When skutterudite NaCo4Sb12 is calculated with PBE, the unit cell volume (34 atoms) is 772.1 Å³ and the volume per atom is 22.71 Å³.
When ordered TaPtSi0.25Ge0.75 (Cm) is calculated with r²SCAN, the unit cell volume is 383.5 Å³, the number of atoms in the cell is 24 and the volume per atom is 15.98 Å³.